First-principles data

We ran DFT (PBEsol) on RhPdIn2 [Fm-3m] and found that its average DOS within approximately ±0.2 eV of the Fermi level is 0.521 states/eV per atom, its Fermi-surface average of v_F is 6.618 10⁵ m/s, its shear modulus (VRH average) is 28.27 GPa, its VRH-averaged elastic modulus E is 79.99 GPa, its energy relative to the P4/mmm (form 1) phase is 4.81 meV/atom and its ν_H is 0.415.

When WAs2 (tungsten arsenide) [Cmc2_1] (-1% [001] uniaxial strain) is calculated with DFT-LDA, the average DOS within approximately ±0.2 eV of the Fermi level is 0.218 states/eV per atom.

When the Hg-La-Sc-Cd compound HgLaScCd [F-43m] is calculated with DFT (PBEsol), the average DOS within approximately ±0.2 eV of the Fermi level is 1.440 states/eV per atom, the Fermi-surface average of v_F is 2.125 10⁵ m/s, the shear modulus (VRH average) is 15.97 GPa, the VRH-averaged elastic modulus E is 44.23 GPa, the elastic stiffness c11 is 75.12 GPa and the elastic stiffness c12 is 58.71 GPa.

We ran DFT-LDA on Bi2Te3-type In2Te3 and found that its average DOS within approximately ±0.2 eV of the Fermi level is 0.325 states/eV per atom.

We ran r²SCAN+SOC on Cs2NaZnF6 [Fm-3m] (+0.5% biaxial strain in the (111) plane) (remark: doubtful: the average over energy may be far from the value at the Fermi level itself, and can even change the other way) and found that its average DOS within approximately ±0.2 eV of the Fermi level is 0.921 states/eV per atom.

When MgRuAl [Amm2] (on the lattice of MgRuGa) is calculated with hybrid DFT (HSE06), the average DOS within approximately ±0.2 eV of the Fermi level is 0.273 states/eV per atom.

We ran rSCAN on the Mn-Rh-Pt-Ga compound MnRhPtGa [F-43m] (constrained to the MnRhPtAl lattice) and found that its average DOS within approximately ±0.2 eV of the Fermi level is 0.300 states/eV per atom, its Fermi-surface average of v_F is 6.594 10⁵ m/s, its spin polarization around the Fermi energy is 33.35 % and its max. atomic spin moment m_s is 3.953 μ_B.

We ran OFR2 on the Pd-Au-Sn compound PdAuSn4 [P4/mmm] and found that its average DOS within approximately ±0.2 eV of the Fermi level is 0.379 states/eV per atom.

We ran DFT (r2SCAN) on the (100) facet of Sc-Ni-Al compound ScNi2Al2 [P4/nmm] (film 5.7 angstroms in thickness) and found that its average DOS within approximately ±0.2 eV of the Fermi level is 0.694 states/eV per atom.

We ran DFT (PBEsol) on YTi2N3 (yttrium titanium nitride) [I4/mmm] (+2% biaxial strain parallel to (001), zero out-of-plane strain) (remark: doubtful: the average over energy may be far from the value at the Fermi level itself, and can even change the other way) and found that its average DOS within approximately ±0.2 eV of the Fermi level is 0.416 states/eV per atom.

We ran hybrid DFT (HSE06) on a (10-10) surface slab of MoVC2 (molybdenum vanadium carbide) (slab thickness of about 10 Å) and found that its average DOS within approximately ±0.2 eV of the Fermi level is 0.411 states/eV per atom.

When the Pt-Sn compound Pt2Sn3 [P2_1/m] (under biaxial strain of -1.5% in the (010) plane) is calculated with r²SCAN+rVV10, the average DOS within approximately ±0.2 eV of the Fermi level is 0.312 states/eV per atom.